r2SCAN, against HSE06's band edges run on SrTa2O6 in Pnma, O vacancy finished: depth of the defect's deepest level from the nearer band edge = 0.74 eV